Ge2 O6 Ti1 (space group P42/mnm, #136) / r²SCAN / cell volume: 174.6 Å³ / number of formula units Z: 2 / volume per atom: 9.700 Å³
rock-salt HgS (space group Fm-3m, #225) / PET-OMat-S (machine-learned potential) / unit cell volume: 173.7 Å³ / number of formula units Z: 4
Hg2 S5 Te2 Zn5 (space group R3m, #160) / GGA-PBEsol / unit cell volume (hexagonal axes, 42 atoms): 979.8 Å³ / volume per atom: 23.33 Å³
Bi2 O7 W1 (space group C2, #5) / r2SCAN+rVV10 / unit cell volume: 2210 Å³ / number of formula units Z: 16
ordered InSb0.25As0.75 (space group P-43m, #215) / PET-OMAD-S (machine-learned potential) / unit cell volume (8 atoms): 238.3 Å³ / volume per atom: 29.79 Å³
Pt4 Se5 Te3 (space group Pm, #6) / GGA-PBEsol / volume of the unit cell: 258.6 Å³ / number of formula units Z: 1
In1 Na1 Se2 (space group R-3m, #166) / LDA / unit cell volume (hexagonal axes): 274.1 Å³ / number of formula units Z: 3
As1 Ta1 (space group P-62m, #189) / PW91 / unit cell volume: 121.5 Å³ / number of atoms in the cell: 6